Mn2Au3 intermetallic [I4/mmm], (001) plane strained biaxially by +3%, remaining dimensions unchanged | rSCAN | D(E) averaged from about 0.2 eV below to about 0.2 eV above E_F 0.387 states/eV per atom | spin polarization near the Fermi level -23.62 % | largest atomic spin magnetic moment 4.204 μB
Cs3YBi2S6 (cesium yttrium bismuth sulfide) [C2/m] | r2SCAN+rVV10 | mean Bader effective charge Q_B of Cs 0.79 e | mean Bader effective charge Q_B of Y 2.04 e | mean Bader effective charge Q_B of Bi 1.38 e | mean Bader effective charge Q_B of S -1.19 e
HgScI3 [C2/m] | r2SCAN+rVV10 | E_above_hull 95 meV/atom | cohesive energy 2.92 eV per atom | mass density 5.07 g/cm3 | formation energy E_f calculated with spin–orbit coupling (SOC) -1.023 eV per atom
BaYMgNbO6 [P1] | r2SCAN | Frohlich coupling strength for holes 4.65 | polaronic binding energy of a hole 363 meV | averaged LO-phonon energy E_LO 73 meV
Pb5Sn2Se7 (lead tin selenide) [Immm], Immm-ordered, unlike-pair fraction 48% | PBEsol | mean atomic volume 28 Å³/atom
C12H6Li2O4 [P21/c], N on O's site, site 4e at 0.08 0.04 0.69 | r2SCAN+rVV10 with HSE06 band edges | no-phonon line energy for hole trapping by the defect in charge state -1 2.68 eV | reorganisation energy λ for hole capture by a centre of charge -1 0.61 eV | mean phonon energy of the q → q + 1 hole-capture transition with q = -1 103 meV | lower limit of the Huang-Rhys parameter for hole capture at q = -1 5.9 | classical barrier ΔE_b for non-radiative hole capture in the -1 charge state 1.77 eV | peak photon energy emitted if hole capture by the -1 charge state is radiative 2.07 eV
Rh2Pd2Pt intermetallic [Cmcm] | r2SCAN | elastic stiffness C44 105 GPa | elastic stiffness C55 114 GPa | elastic stiffness C66 103 GPa
NbZrSe2Te2 [P2/m] | rev-vdW-DF2 | calculated E_gap 0.0 eV
KCuZrSe3 (potassium copper zirconium selenide) [Cmcm] | HSE06+SOC | thermopower S (undoped, a direction, 600 K) -37 μV/K | thermopower S (undoped, a direction, 900 K) -69 μV/K | intrinsic Seebeck coefficient along the c axis at 600 K 832 μV/K | intrinsic Seebeck coefficient along the c axis at 900 K 608 μV/K
ZnCu2GeSe2Te2 [Fmm2] | HSE06 (remark: doubtful: it includes the strain energy of another functional's geometry) | formation enthalpy -0.4 eV per atom
ZrW2B4 (zirconium tungsten boride) [Immm] | r2SCAN | ⟨ε_2^inter⟩ (800–2500 nm) 43
CuAlF6 (copper aluminum fluoride) [R-3] | r2SCAN | elastic stiffness C11 115 GPa | elastic stiffness C12 -13.9 GPa | elastic stiffness C13 47.7 GPa | elastic stiffness C33 168 GPa | elastic stiffness C44 86.2 GPa | elastic stiffness C14 -35.1 GPa
RhVO4 (rhodium vanadium oxide) [I41md] | r2SCAN shifted to the HSE06 gap | n_⊥c (λ = 589 nm) 4.75 | n_c(589 nm) 5.49
CdCu2GeTe4 [I-42m], for T = 300 K | r2SCAN+rVV10 | frequency ω at which the normalized cumulative κ_L reaches 50% 28 cm⁻¹ | frequency ω at which the normalized cumulative κ_L reaches 90% 74 cm⁻¹
PbTiO4 (lead titanium oxide) [I41md] | r2SCAN+SOC | intrinsic S at 900 K -598 μV/K
β-ZrSi [Cmcm], +2% (010) biaxial strain | HISS | calculated E_gap 0.0 eV; vs measured: unstrained ZrSi (B27, Pnma): band gap 0 eV (metallic, no gap)
(100) Ge3Si surface [P-4m2], terminated by 2 Ge, with GeSi beneath, from the bulk band edges | r2SCAN | surface ionization potential (IP) 4.8 eV
AlSbTe3 [P21/m] | r2SCAN+rVV10 | electronic density of states N(E_F) with SO coupling 0.05 per eV per atom
BaMg2Si2O7 [Cmcm] | r2SCAN | bulk elastic modulus 89 GPa
film of cubic AlAs(110) on cubic ZnGa2O4(110) | r2SCAN+rVV10 with HSE06 band edges | barrier height for holes going from AlAs to ZnGa2O4 2.78 eV | barrier height for electrons going from ZnGa2O4 to AlAs 0.341 eV
Mg2SiO4 [Fddd] | HSE06 | calculated lowest direct bandgap 6.193 eV; vs measured: Mg2SiO4 (forsterite, Pnma): band gap 8.7 eV (300 K, normal-incidence specular reflectance)
SrCa2P2 [P-3m1] | r2SCAN+rVV10 shifted to the HSE06 gap | long-wavelength refractive index 2.47 | optical dielectric constant 6.10 | optical constant n at 589 nm 2.74 | Δn(λ → ∞) 0.041 | birefringence at 589 nm 0.056 | lowest photon energy with direct absorption coefficient α_dir ≥ 1 μm⁻¹ 2.74 eV
CaPdScO4 (calcium palladium scandium oxide) [C2/c] | r2SCAN | CB effective mass m_e* at 9° from the a* direction 0.81 m₀ | electron effective mass along b 1.7 m₀ | electron effective mass m_e* at 9° from c 3.6 m₀
In3AlAs4 [P-4m2] | r2SCAN | lowest zone-centre optic mode frequency (negative when imaginary) 50.07 cm⁻¹ | orientation-averaged phonon thermal conductivity at 300 K 17.17 W m⁻¹ K⁻¹ | basal-plane (⊥ c) lattice thermal conductivity at T = 300 K 18.91 W m⁻¹ K⁻¹ | lattice thermal conductivity κ_L along c at 300 K 13.67 W m⁻¹ K⁻¹ | directionally averaged lattice thermal conductivity at 300 K without isotope scattering 17.19 W m⁻¹ K⁻¹
Sr2NF [Fd-3m] | r2SCAN with HSE06 band edges | p-type pinning level above the valence band edge 0.90 eV | n-type pinning energy below the conduction band minimum 0.58 eV
HfTi2Zn intermetallic [P4/mmm] | AM05 | D(E) averaged from about 0.2 eV below to about 0.2 eV above E_F 1.134 states/eV per atom | ⟨v_F⟩ 2.468 10⁵ m/s
Ir5In7 intermetallic [I4mm] | r2SCAN | electronic density of states N(E_F) with SO coupling 0.62 per eV per atom
Y3MnO7 (yttrium manganese oxide) [C2221] | r2SCAN+U | elastic stiffness C11 242 GPa | elastic stiffness C12 91.7 GPa | elastic stiffness C13 112 GPa | elastic stiffness C22 245 GPa | elastic stiffness C23 119 GPa | elastic stiffness C33 283 GPa
Ag2MgSnS4 (silver magnesium tin sulfide) [I-4] | r2SCAN | mean atomic volume 24 Å³/atom
LaIrZn intermetallic [P-6m2] | PET-MAD-S 1.6 (machine-learned potential) | mean atomic volume 22 Å³/atom
Mg3ZnSe4 (magnesium zinc selenide) [P-43m], selenium self-interstitial (Se(i)), under the most favorable growth conditions for the defect | r2SCAN+rVV10 with HSE06 band edges | defect formation energy at the valence band maximum (q = -2) 6.71 eV
Pt2CuAl5 intermetallic [Pm] | LDA (remark: doubtful: it includes the strain energy of another functional's geometry) | formation enthalpy -0.5 eV per atom